DFT results

Formula  Symmetry  Functional  Unit cell volume [Å³]  Number of formula units Z
Fe8Ni  I4/mmm  DFT-r2SCAN  209.1  2